Compound	Space group	Case	Method	Result
BaAu4Al8Si	P4mm	-	DFT (r2SCAN)	interband ε2 at 3 eV 17; interband ε2 at 5 eV 7.2
Cm(SO4)(OH)	P21/c	-	DFT (r2SCAN)	abs(ms) on Cm (SOC) 6.30 Bohr magnetons
Cu2YGeAs	I4mm	-	MACE-MPA-0 (machine-learned potential)	atomic volume 17.2 Å^3/atom
Cu5Rh2	P-1	neutral Rh vacancy (V_Rh), 28-atom simulation cell	optPBE-vdW	electronic density of states near the Fermi level (within about 0.4 eV) 0.877 states/eV per atom
IrRhTi2	Cmcm	-	DFT (r2SCAN)	EFG Vzz (Rh) -5.09 ×10²¹ V/m²
LiK2Sb	R3m	-	DFT (r2SCAN)	E_form -0.57 eV per atom
Sn2AgNa3O6	C2/m	-	hybrid DFT (HSE06)	calculated smallest direct band-gap energy Eg,dir 2.38 eV; calculated Eg (with SOC) 2.36 eV; calculated direct band gap with SOC 2.36 eV
AlPtMgLi	F-43m	-	DFT (PBEsol)	magnetic moment 0.00 μB/atom